Ba1 O9 Te1 W2 [P2_1] | GW (G₀W₀@HSE06) | calculated band gap 5.59 eV